Simulation summary

ordered Ba0.5Sr0.5Pt5 [No. 47] | r²SCAN | volume: 19.0 Å³/atom
B2 PtAl [Pm-3m] | HSE | volume: 14.4 Å³/atom
V6RuPd [No. 200] | r²SCAN | volume: 13.5 Å³/atom
Ti2TaMn3Ge3 [No. 38] | GGA-PBEsol | volume: 13.6 Å³/atom
Pd6Ge2Te [No. 190] | r2SCAN+rVV10 | volume: 15.9 Å³/atom
ScIrGa4 [No. 63] | r²SCAN | volume: 17.0 Å³/atom
Cu6Ga6Sn [Immm] | r²SCAN | volume: 14.6 Å³/atom
VReSb4 [No. 8] | TM | volume: 20.1 Å³/atom